DFT results

* Ag2CdSiTe4 (space group I-4): derived from HSE06, and from the study of doping limits (r2SCAN+rVV10, against HSE06's band edges) Fermi energy range ΔE_F between the two doping limits 0.52 eV